DFT results

Within r²SCAN, AgSbO3 [C2/m] is found to have a unit cell volume (Z = 4) of 282.6 Å³ and a volume per atom of 14.13 Å³.